Simulation summary

WC run on tetragonal GaPdMg [I4mm, #107] finished: unit cell volume (6 atoms) = 96.08 Å³
PBEsol run on WAlO4 [P-3m1] finished: unit cell volume = 180.8 Å³, number of formula units Z = 2
PBE run on cubic Na₂O (sodium monoxide) [Fm3̄m, #225] finished: unit cell volume = 175.0 Å³, number of formula units Z = 4
MS-PBEl run on hexagonal PbSn₂Ta₃Se₆ [P6̄2m, #189] finished: unit cell volume (12 atoms) = 287.6 Å³
r²SCAN+rVV10 run on monoclinic CeLi₃Cl₇ [Cm, #8] finished: unit cell volume = 533.7 Å³, number of atoms in the cell = 22
PBEsol run on Ca4Cu8SiGeAs6 [I-42m] finished: unit cell volume = 675.0 Å³, number of atoms in the cell = 40
PBEsol run on orthorhombic Hf₂N (dihafnium nitride) [Pnnm, #58] finished: unit cell volume = 90.21 Å³, number of formula units Z = 2
r2SCAN run on cubic Pd₄Mg₃As₄ [P4̄3m, #215] finished: unit cell volume = 209.2 Å³, number of atoms in the cell = 11, volume per atom = 19.02 Å³
r2SCAN run on monoclinic BaRbBO₃ [C2/m, #12] finished: unit cell volume = 396.5 Å³, number of atoms in the cell = 24
r2SCAN run on HfYB4 [Pmmm] finished: unit cell volume = 65.74 Å³, number of atoms in the cell = 6
r2SCAN run on Mo2V2C3 [R3m] finished: unit cell volume (hexagonal axes, Z = 3) = 220.5 Å³, volume per atom = 10.50 Å³
HSE06 run on tetragonal Mg₃CaSiN₄ [I4₁/a, #88] finished: unit cell volume = 1732 Å³, number of formula units Z = 16
PBEsol run on tetragonal Ir₂CoMn₁₃ [P4/mmm, #123] (remark: doubtful) finished: unit cell volume = 179.6 Å³, number of atoms in the cell = 16
HSE06+D3 run on orthorhombic Si₂S [Cmcm, #63] finished: unit cell volume (12 atoms) = 246.0 Å³
LDA run on tetragonal GaCd₂CuSe₄ [I4̄, #82] finished: unit cell volume = 385.5 Å³, number of formula units Z = 2
r²SCAN+U+rVV10 run on WBr3Cl [P-1] finished: unit cell volume (10 atoms) = 282.4 Å³
PBEsol run on tetragonal RuBa₂N₂ [I4/mmm, #139] finished: unit cell volume = 217.9 Å³, number of formula units Z = 2
r2SCAN run on monoclinic Bi₄La₂O₉ [C2, #5] finished: unit cell volume = 506.1 Å³, number of formula units Z = 2, volume per atom = 16.87 Å³
SevenNet-0 (machine-learned potential) run on SrAgSF [P4/nmm] finished: unit cell volume = 155.1 Å³, number of atoms in the cell = 8
r2SCAN run on monoclinic Ga₂In₃P₄Sb [Cm, #8] finished: unit cell volume = 501.9 Å³, number of formula units Z = 2
CHGNet 0.3.0 (machine-learned potential) run on Fe2Co2Ni [I4mm] (remark: doubtful: it relaxed to a cell whose proportions differ from the given one's by over 8%) finished: unit cell volume = 110.3 Å³, number of formula units Z = 2, volume per atom = 11.03 Å³
Stillinger-Weber (force field) run on monoclinic Zn₄Se₃S [Cm, #8] finished: unit cell volume (16 atoms) = 353.1 Å³
GFN1-xTB (tight binding) run on trigonal GaB₅N₅As [P3m1, #156] finished: unit cell volume = 113.7 Å³, number of atoms in the cell = 12, volume per atom = 9.476 Å³
r2SCAN run on orthorhombic Cr₂GeO₆ [Cmmm, #65] finished: unit cell volume = 338.0 Å³, number of atoms in the cell = 36, volume per atom = 9.390 Å³